DFT results

Crystal & Symmetry & Functional & Result \\
\hline
α-Si$_{3}$N$_{4}$ & - & r2SCAN meta-GGA & upper limit of the energy barrier to polarisation reversal 251 meV/atom; upper bound on the polar well depth 251 meV/atom; E$_{nonpolar}$ − E$_{polar}$ 251 meV/atom \\
La$_{4}$MnOSe$_{6}$ & No. 186 & r2SCAN meta-GGA & upper limit of the energy barrier to polarisation reversal 138 meV/atom; upper bound on the polar well depth 138 meV/atom; upper limit on the intrinsic ferroelectric switching field E$_{sw}$ 99.4 MV/cm; E$_{nonpolar}$ − E$_{polar}$ 138 meV/atom \\
NH$_{4}$FePO$_{4}$·H$_{2}$O & No. 7 & r2SCAN+U+rVV10 & upper limit of the energy barrier to polarisation reversal 221 meV/atom \\